{"formula": "TbPt2In", "sg": "P63/mmc", "xc": "DFT-r2SCAN", "field gradient Vzz (In) [×10²¹ V/m²]": 15.8, "field gradient's asymmetry (In)": 0.00, "quadrupole coupling size (In) [MHz]": 296, "highest NQR line (In) [MHz]": 49.3}
{"formula": "orthorhombic Ca2LaPt", "sg": "Pnma, orthorhombic", "xc": "DFT-r2SCAN", "field gradient Vzz (Ca) [×10²¹ V/m²]": 1.51, "field gradient's asymmetry (Ca)": 0.82, "quadrupole coupling size (Ca) [MHz]": 1.49, "highest NQR line (Ca) [MHz]": 0.297, "field gradient's asymmetry (La)": 0.67}
{"formula": "orthorhombic barium hydride", "xc": "DFT-r2SCAN", "field gradient Vzz (Ba) [×10²¹ V/m²]": 5.40, "field gradient's asymmetry (Ba)": 0.83, "quadrupole coupling size (Ba) [MHz]": 30.8, "highest NQR line (Ba) [MHz]": 17.1}
{"formula": "orthorhombic S2ZnZr6", "sg": "Pnnm, orthorhombic", "xc": "DFT-r2SCAN", "field gradient Vzz (Zn) [×10²¹ V/m²]": 4.21, "field gradient's asymmetry (Zn)": 0.42, "quadrupole coupling size (Zn) [MHz]": 12.4, "highest NQR line (Zn) [MHz]": 3.60}
{"formula": "tetragonal Mg5SnZn", "sg": "P4/mmm, tetragonal", "xc": "DFT-r2SCAN", "field gradient Vzz (Zn) [×10²¹ V/m²]": 2.15, "field gradient's asymmetry (Zn)": 0.00, "quadrupole coupling size (Zn) [MHz]": 6.35, "highest NQR line (Zn) [MHz]": 1.90, "field gradient Vzz (Sn) [×10²¹ V/m²]": -3.29, "field gradient's asymmetry (Sn)": 0.00}
{"formula": "KFeBP2O8(OH)", "sg": "P21/c", "xc": "r²SCAN+U", "field gradient Vzz (K) [×10²¹ V/m²]": -1.19, "field gradient's asymmetry (K)": 0.60, "quadrupole coupling size (K) [MHz]": 1.73, "highest NQR line (K) [MHz]": 0.916, "field gradient Vzz (Fe) [×10²¹ V/m²]": 2.36, "field gradient's asymmetry (Fe)": 0.86}
{"formula": "K2CeSe3", "sg": "C2/m", "xc": "r²SCAN+rVV10", "field gradient Vzz (Ce) [×10²¹ V/m²]": 2.05, "field gradient's asymmetry (Ce)": 0.37}
{"formula": "KAgCoBr4", "sg": "I-4", "xc": "r²SCAN+U+rVV10", "field gradient Vzz (Co) [×10²¹ V/m²]": 11.3, "field gradient's asymmetry (Co)": 0.00, "quadrupole coupling size (Co) [MHz]": 115, "highest NQR line (Co) [MHz]": 24.6, "field gradient Vzz (Br) [×10²¹ V/m²]": 15.5, "field gradient's asymmetry (Br)": 0.61}
{"formula": "rhombohedral tungsten ditelluride", "sg": "R3m, rhombohedral", "xc": "r²SCAN+rVV10", "field gradient Vzz (W) [×10²¹ V/m²]": -19.8, "field gradient's asymmetry (W)": 0.00}
{"formula": "C9H7BrCuN3O2", "sg": "P-1", "xc": "r²SCAN+rVV10", "field gradient Vzz (Cu) [×10²¹ V/m²]": 9.51, "field gradient's asymmetry (Cu)": 0.78, "quadrupole coupling size (Cu) [MHz]": 50.6, "highest NQR line (Cu) [MHz]": 27.7, "field gradient Vzz (Br) [×10²¹ V/m²]": -14.6, "field gradient's asymmetry (Br)": 0.82}
{"formula": "rhombohedral Ga2I6Pb", "sg": "R3, rhombohedral", "xc": "r²SCAN+rVV10", "field gradient Vzz (Pb) [×10²¹ V/m²]": -3.63, "field gradient's asymmetry (Pb)": 0.00}
{"formula": "hexagonal MnNi3Zr2", "sg": "P6_3/mmc, hexagonal", "xc": "DFT-r2SCAN", "field gradient Vzz (Zr) [×10²¹ V/m²]": 1.71, "field gradient's asymmetry (Zr)": 0.24, "quadrupole coupling size (Zr) [MHz]": 7.29, "highest NQR line (Zr) [MHz]": 2.16, "field gradient Vzz (Mn) [×10²¹ V/m²]": -3.24, "field gradient's asymmetry (Mn)": 0.01}
{"formula": "cubic Cl6NaPu", "sg": "Fm-3m, cubic", "xc": "r²SCAN+U", "field gradient Vzz (Na) [×10²¹ V/m²]": 0.00, "field gradient Vzz (Cl) [×10²¹ V/m²]": 11.0, "field gradient's asymmetry (Cl)": 0.00, "quadrupole coupling size (Cl) [MHz]": 21.7, "highest NQR line (Cl) [MHz]": 10.8}
{"formula": "trigonal AsCl6CsSr", "sg": "P312, trigonal", "xc": "r²SCAN+rVV10", "field gradient Vzz (Cl) [×10²¹ V/m²]": 13.0, "field gradient's asymmetry (Cl)": 0.22, "quadrupole coupling size (Cl) [MHz]": 25.7, "highest NQR line (Cl) [MHz]": 13.0}
{"formula": "hexagonal Ca2In6Mg", "sg": "P6/mmm, hexagonal", "xc": "DFT-r2SCAN", "field gradient Vzz (Ca) [×10²¹ V/m²]": 0.08, "field gradient's asymmetry (Ca)": 0.00, "quadrupole coupling size (Ca) [MHz]": 0.081, "highest NQR line (Ca) [MHz]": 0.017, "field gradient Vzz (Mg) [×10²¹ V/m²]": -0.25, "field gradient's asymmetry (Mg)": 0.00}
{"formula": "AgAlO2", "sg": "P63/mmc", "xc": "DFT-r2SCAN", "field gradient Vzz (O) [×10²¹ V/m²]": 3.90, "field gradient's asymmetry (O)": 0.00, "quadrupole coupling size (O) [MHz]": 2.41, "highest NQR line (O) [MHz]": 0.724}